Q: What does r²SCAN give for Ru<sub>2</sub>W<sub>3</sub>V<sub>4</sub> in P-3m1, No. 164?
A: The ω<sub>p</sub> is 4.42 eV, the rms electron group velocity at E<sub>F</sub> is 4.27 ×10⁵ m/s, the λ × ρ<sub>0</sub> is 12.2 ×10⁻¹⁶ Ω m², the minimum plasma frequency is 3.92 eV, the maximum Drude plasma frequency is 5.28 eV and the product of bulk resistivity and mean free path (ρ<sub>0λ</sub>) along the optimal axis is 9.82 ×10⁻¹⁶ Ω m².